Calculated properties

| Formula | Symmetry | Functional | Formation energy [eV per atom] |
|---|---|---|---|
| CeNF | R-3m | r²SCAN+rVV10 | -2.87 |